InNiAu$_{2}$ [Pmmm]; PBEsol; unit-cell volume 64.16 Å³; number of formula units Z 1; volume per atom 16.04 Å³
ZnCu$_{3}$ [Pm$\bar{3}$m]; r2SCAN; conventional cell volume 47.89 Å³; number of atoms in the cell 4
alpha-AlF3 [R-3c]; PBE; conventional cell volume (hexagonal axes, 24 atoms) 278.9 Å³; volume per atom 11.62 Å³
VRh [Cmcm]; r²SCAN+SOC; unit-cell volume (Z = 8) 215.2 Å³
Hg$_{5}$BeSe$_{4}$Te$_{2}$ [P3m1]; LDA; volume of the conventional unit cell (Z = 1) 336.7 Å³; volume per atom 28.06 Å³
In2ZrC [P63/mmc]; r²SCAN+SOC; volume of the conventional unit cell (Z = 2) 150.5 Å³
iron distannide [Fddd]; HSE06; unit cell volume 974.2 Å³; number of formula units Z 16; volume per atom 20.30 Å³
Li$_{2}$PtCa [P4/mmm]; r²SCAN+SOC; unit-cell volume (Z = 1) 77.41 Å³